Computed values

Compound; Symmetry; Functional; Remark; Total magnetic moment per formula unit [μB]
TmZnSn2; P4/nmm, no. 129; r2SCAN meta-GGA; 4f moments left out; 0.00
ScV2O4; I41/amd, no. 141; r2SCAN meta-GGA; -; 0.00
germanium antimonide; C2/m, no. 12; r²SCAN+rVV10; -; 0.00
Hg2HfCl6; P312, no. 149; r²SCAN+rVV10; -; 0.00
IrCo6Pt; P-6m2, no. 187; HSE06 hybrid DFT; -; 13.53
VCuI2F; P2/m, no. 10; LAK; another spin order may be lower; 3.0
VFe5Al4; P4/mmm, no. 123; r2SCAN meta-GGA; -; 2.62
Li4HgO3; P-1, no. 2; r2SCAN meta-GGA; -; 0.00
Sn7RuO16; C2, no. 5; r²SCANh; the magnetic order is undecided; 2.00
RbMnTe2; I-4m2, no. 119; r²SCAN+rVV10; -; 4.0
barium zirconium selenide; Pnma, no. 62; r²SCANh; -; 0.00
V2Cd9Ga3; P-3m1, no. 164; DFT (PBE); -; 0.00
CsCl-type PdBe; -; r2SCAN meta-GGA; -; 0.00
LiSc4Ru3Rh3Sb4; P-43m, no. 215; r²SCAN+rVV10; the magnetic order is undecided; 0.86
MnMoBO4; Pnma; r²SCAN+U; -; 2.00
CoSc4Cl5; C2/m, no. 12; r2SCAN meta-GGA; -; 0.00